Calculated properties

Within r2SCAN, Ge2P2S6 in P21/c (300 K) is found to have a lattice thermal conductivity κL of an individual 100 nm crystallite along the a axis of 2.0 W/(m K), a κL ∥ b (within one 100 nm grain) of 0.69 W/(m K) and a c-axis κph within one 100 nm crystallite of 1.2 W/(m K).
alphaII-vanadyl phosphate (600 K) was studied in r2SCAN+rVV10, where its lattice thermal conductivity κL of an individual 100 nm crystallite along the a axis equals 5.9 W/(m K), its κL ∥ b (within one 100 nm grain) equals 5.9 W/(m K) and its c-axis κph within one 100 nm crystallite equals 1.3 W/(m K).
VMnMgS4 in Imm2 (300 K) was studied in r2SCAN (remark: metallic, and in good metals electrons carry most of the heat; the lattice part leaves out scattering by electrons, so may be too high), where its lattice thermal conductivity κL of an individual 100 nm crystallite along the a axis equals 3.3 W/(m K), its κL ∥ b (within one 100 nm grain) equals 3.0 W/(m K) and its c-axis κph within one 100 nm crystallite equals 3.1 W/(m K).
Within r2SCAN+rVV10, SrMgSe2 in R-3m (at 600 K) is found to have a lattice thermal conductivity κL of an individual 100 nm crystallite along the a axis of 1.5 W/(m K), a κL ∥ b (within one 100 nm grain) of 1.5 W/(m K) and a c-axis κph within one 100 nm crystallite of 1.9 W/(m K).
VSb3Se8 in R-3m (600 K) was studied in r2SCAN+rVV10 (remark: metallic, and in good metals electrons carry most of the heat; the lattice part leaves out scattering by electrons, so may be too high), where its lattice thermal conductivity κL of an individual 100 nm crystallite along the a axis equals 3.0 W/(m K), its κL ∥ b (within one 100 nm grain) equals 3.0 W/(m K) and its c-axis κph within one 100 nm crystallite equals 0.45 W/(m K).
Within r2SCAN+rVV10, C4H4Li2O6 (lithium tartrate) in C2221 (300 K) is found to have a κL ∥ b (within one 100 nm grain) of 2.6 W/(m K).
HfMnSe4 in P2/m (600 K) was studied in r2SCAN+rVV10, where its lattice thermal conductivity κL of an individual 100 nm crystallite along the a axis equals 1.8 W/(m K), its κL ∥ b (within one 100 nm grain) equals 3.3 W/(m K) and its c-axis κph within one 100 nm crystallite equals 0.38 W/(m K).
Within r2SCAN, AlInO2 in R-3m (600 K) (remark: These force constants put the top of the spectrum at 704 cm⁻¹, where frozen waves give 798, so the fit is doubtful; metallic, and in good metals electrons carry most of the heat; the lattice part leaves out scattering by electrons, so may be too high) is found to have a lattice thermal conductivity κL of an individual 100 nm crystallite along the a axis of 14 W/(m K), a κL ∥ b (within one 100 nm grain) of 14 W/(m K) and a c-axis κph within one 100 nm crystallite of 4.2 W/(m K).
Ni3Ag4Sb2O10 in C2/m (300 K) was studied in r2SCAN+U, where its lattice thermal conductivity κL of an individual 100 nm crystallite along the a axis equals 7.0 W/(m K), its κL ∥ b (within one 100 nm grain) equals 5.7 W/(m K) and its c-axis κph within one 100 nm crystallite equals 8.9 W/(m K).
Within r2SCAN, PtBiSbO6 in P-31c (300 K) is found to have a lattice thermal conductivity κL of an individual 100 nm crystallite along the a axis of 5.9 W/(m K), a κL ∥ b (within one 100 nm grain) of 5.9 W/(m K) and a c-axis κph within one 100 nm crystallite of 4.3 W/(m K).
Zr2ZnCaN4 in Cmcm (300 K) was studied in r2SCAN, where its lattice thermal conductivity κL of an individual 100 nm crystallite along the a axis equals 3.5 W/(m K), its κL ∥ b (within one 100 nm grain) equals 2.0 W/(m K) and its c-axis κph within one 100 nm crystallite equals 2.0 W/(m K).
Within r2SCAN, InIr2Ta2Sb in I-42d (300 K) is found to have a lattice thermal conductivity κL of an individual 100 nm crystallite along the a axis of 9.1 W/(m K), a κL ∥ b (within one 100 nm grain) of 9.1 W/(m K) and a c-axis κph within one 100 nm crystallite of 8.0 W/(m K).
Ca2ZnAsP in Cmc21 (at 300 K) was studied in r2SCAN, where its lattice thermal conductivity κL of an individual 100 nm crystallite along the a axis equals 3.1 W/(m K), its κL ∥ b (within one 100 nm grain) equals 1.3 W/(m K) and its c-axis κph within one 100 nm crystallite equals 2.0 W/(m K).
Within r2SCAN+U+rVV10, NiO2 (nickel dioxide) in R-3m (300 K) is found to have a lattice thermal conductivity κL of an individual 100 nm crystallite along the a axis of 140 W/(m K), a κL ∥ b (within one 100 nm grain) of 140 W/(m K) and a c-axis κph within one 100 nm crystallite of 2.3 W/(m K).
Within r2SCAN+rVV10, TaOI2 in C2/m (600 K) is found to have a lattice thermal conductivity κL of an individual 100 nm crystallite along the a axis of 0.60 W/(m K), a κL ∥ b (within one 100 nm grain) of 9.4 W/(m K) and a c-axis κph within one 100 nm crystallite of 4.2 W/(m K).
KY2CuS4 in Cmcm (at 600 K) was studied in r2SCAN, where its lattice thermal conductivity κL of an individual 100 nm crystallite along the a axis equals 1.8 W/(m K), its κL ∥ b (within one 100 nm grain) equals 0.89 W/(m K) and its c-axis κph within one 100 nm crystallite equals 1.1 W/(m K).
Within r2SCAN, HfBaGe2O7 in C2 (300 K) is found to have a lattice thermal conductivity κL of an individual 100 nm crystallite along the a axis of 3.3 W/(m K), a κL ∥ b (within one 100 nm grain) of 2.1 W/(m K) and a c-axis κph within one 100 nm crystallite of 3.5 W/(m K).
Within r2SCAN+rVV10, SrGaAlTe4 in P4/nbm (at 600 K) is found to have a lattice thermal conductivity κL of an individual 100 nm crystallite along the a axis of 0.62 W/(m K), a κL ∥ b (within one 100 nm grain) of 0.62 W/(m K) and a c-axis κph within one 100 nm crystallite of 0.97 W/(m K).
FeCo2GeO6 in R3 (600 K) was studied in r2SCAN+U, where its lattice thermal conductivity κL of an individual 100 nm crystallite along the a axis equals 5.3 W/(m K), its κL ∥ b (within one 100 nm grain) equals 5.3 W/(m K) and its c-axis κph within one 100 nm crystallite equals 4.3 W/(m K).
ZnWO4 (zinc tungstate) in C2/c (300 K) was studied in r2SCAN+rVV10, where its lattice thermal conductivity κL of an individual 100 nm crystallite along the a axis equals 6.7 W/(m K), its κL ∥ b (within one 100 nm grain) equals 0.91 W/(m K) and its c-axis κph within one 100 nm crystallite equals 6.6 W/(m K).
ZrMg4N4 in P-1 (600 K) was studied in r2SCAN, where its lattice thermal conductivity κL of an individual 100 nm crystallite along the a axis equals 2.8 W/(m K), its κL ∥ b (within one 100 nm grain) equals 2.9 W/(m K) and its c-axis κph within one 100 nm crystallite equals 2.6 W/(m K).
Zn5TeSe4 in I-4m2 (600 K) was studied in r2SCAN, where its lattice thermal conductivity κL of an individual 100 nm crystallite along the a axis equals 3.5 W/(m K), its κL ∥ b (within one 100 nm grain) equals 3.5 W/(m K) and its c-axis κph within one 100 nm crystallite equals 2.2 W/(m K).
Within r2SCAN+rVV10, Al2Se3 (aluminum selenide) in Cc (600 K) is found to have a lattice thermal conductivity κL of an individual 100 nm crystallite along the a axis of 2.4 W/(m K), a κL ∥ b (within one 100 nm grain) of 2.0 W/(m K) and a c-axis κph within one 100 nm crystallite of 2.6 W/(m K).
YOF (yttrium oxyfluoride) in Pnma (600 K) was studied in r2SCAN, where its lattice thermal conductivity κL of an individual 100 nm crystallite along the a axis equals 2.1 W/(m K), its κL ∥ b (within one 100 nm grain) equals 4.1 W/(m K) and its c-axis κph within one 100 nm crystallite equals 4.3 W/(m K).
Within r2SCAN, Sr3B2S6 in C2/c (300 K) is found to have a lattice thermal conductivity κL of an individual 100 nm crystallite along the a axis of 1.5 W/(m K), a κL ∥ b (within one 100 nm grain) of 1.2 W/(m K) and a c-axis κph within one 100 nm crystallite of 1.1 W/(m K).
GaCuSeS in I212121 (600 K) was studied in r2SCAN, where its lattice thermal conductivity κL of an individual 100 nm crystallite along the a axis equals 1.8 W/(m K), its κL ∥ b (within one 100 nm grain) equals 1.9 W/(m K) and its c-axis κph within one 100 nm crystallite equals 1.8 W/(m K).
BeGeSb2 in I-42d (600 K) was studied in r2SCAN+rVV10, where its lattice thermal conductivity κL of an individual 100 nm crystallite along the a axis equals 6.6 W/(m K), its κL ∥ b (within one 100 nm grain) equals 6.6 W/(m K) and its c-axis κph within one 100 nm crystallite equals 5.8 W/(m K).
Within r2SCAN+U, MnOF in P41212 (300 K) is found to have a lattice thermal conductivity κL of an individual 100 nm crystallite along the a axis of 7.6 W/(m K), a κL ∥ b (within one 100 nm grain) of 7.6 W/(m K) and a c-axis κph within one 100 nm crystallite of 11 W/(m K).
Within r2SCAN, ZnSrPF in P4/nmm (300 K) is found to have a lattice thermal conductivity κL of an individual 100 nm crystallite along the a axis of 4.8 W/(m K), a κL ∥ b (within one 100 nm grain) of 4.8 W/(m K) and a c-axis κph within one 100 nm crystallite of 2.6 W/(m K).
TlDyTe2 in R-3m (at 300 K) was studied in r2SCAN+rVV10, where its lattice thermal conductivity κL of an individual 100 nm crystallite along the a axis equals 1.1 W/(m K), its κL ∥ b (within one 100 nm grain) equals 1.1 W/(m K) and its c-axis κph within one 100 nm crystallite equals 0.79 W/(m K).
Within r2SCAN, AlGaZnSe4 in I-4 (300 K) is found to have a lattice thermal conductivity κL of an individual 100 nm crystallite along the a axis of 4.1 W/(m K), a κL ∥ b (within one 100 nm grain) of 4.1 W/(m K) and a c-axis κph within one 100 nm crystallite of 4.9 W/(m K).
Within r2SCAN+U, Ca2MgFe(CO3)4 in P-1 (at 300 K) is found to have a lattice thermal conductivity κL of an individual 100 nm crystallite along the a axis of 3.7 W/(m K), a κL ∥ b (within one 100 nm grain) of 3.1 W/(m K) and a c-axis κph within one 100 nm crystallite of 3.2 W/(m K).